DFT results

GGA-PBEsol run on Co3AgAl4 [P4/mmm, No. 123], external pressure of 1.5 GPa finished: computed band gap = 0.00 eV
Boltzmann equation in r2SCAN run on PbBAsO5 [P3_1, No. 144] finished: share of the lattice thermal conductivity that is tunnelling between modes at 300 K by the Boltzmann equation in r2SCAN = 38.60 %, ratio of the best direction's lattice thermal conductivity to the worst's at 300 K by the Boltzmann equation in r2SCAN = 3.13, lattice thermal conductivity in r2SCAN at 300 K in the worst direction = 0.70 W/(m K), mean width of the phonons, as a share of their frequency, at 300 K by the Boltzmann equation in r2SCAN = 6.22 %, mean lattice thermal conductivity at 300 K by the Boltzmann equation in r2SCAN = 1.20 W/(m K)
r²SCAN run on CoIr4Ga3 [I4/mmm] finished: bulk modulus = 250 GPa
r2SCAN+rVV10 run on orthorhombic AlGaN2(100) [wurtzite (11-20)]/orthorhombic antiperovskite Ba3GeO(010) finished: work of separation = 1.19 J/m², shortest distance across = 1.77 Å, interface dipole = 1.46 eV
r²SCAN run on Ti3W3B4 [Amm2, No. 38] finished: reflectance (450 nm) = 50 %, reflectance (550 nm) = 54 %, reflectance (633 nm) = 53 %, reflectance (650 nm) = 53 %
HSE06 + spin-orbit coupling run on K2Ag4S3 [C2/m], electrons finished: Seebeck coefficient at 900 K (doping 1e+18 per cm³) = -454 μV/K, Seebeck coefficient at 900 K (doping 1e+19 per cm³) = -320 μV/K, Seebeck coefficient at 900 K (doping 1e+20 per cm³) = -145 μV/K, Seebeck coefficient at 900 K (doping 1e+21 per cm³) = -29 μV/K
HSE run on MgSnCoF6(11-20) slab [P312, No. 149], d_slab = 8.0 Å finished: mean distance to the nearest neighbour = 2.000 Å, distance between the film's outermost nuclei = 7.216 Å, shortest distance between two atoms = 1.928 Å
r²SCAN run on K2Al2O2TeS [Pmm2] finished: density = 3.022 g/cm³, mean distance to the nearest neighbour = 2.198 Å, lattice constant a = 3.271 Å, lattice constant b = 4.000 Å, lattice constant c = 13.60 Å, mean distance from the Al site to its 2 nearest neighbours = 1.830 Å
r²SCAN run on LaMg3Ag2 [C2/m, No. 12] finished: nearest neighbours (Ag–Ag) = 2.69 Å, nearest neighbours (Mg–Ag) = 2.70 Å, nearest neighbours (La–Ag) = 3.32 Å
r2SCAN + spin-orbit coupling run on Ba2LaBiO6 [C2/m, No. 12] finished: valence spin splitting = 0.00 meV, valence spin splitting coefficient α = 0.00 eV Å, conduction spin splitting = 0.00 meV, conduction spin splitting coefficient α = 0.00 eV Å
HISS run on Ti3GaN2 [P6_3/mmc, No. 194], external pressure of 5 GPa finished: density of states within about 0.4 eV of the Fermi level = 0.364 states/eV per atom
r²SCAN run on Ba6NiIn2 [P2_1/c, No. 14] finished: field gradient Vzz (Ni) = -1.67 ×10²¹ V/m², field gradient's asymmetry (Ni) = 0.80, quadrupole coupling size (Ni) = 6.54 MHz, highest NQR line (Ni) = 3.60 MHz, field gradient Vzz (In) = -5.10 ×10²¹ V/m², field gradient's asymmetry (In) = 0.34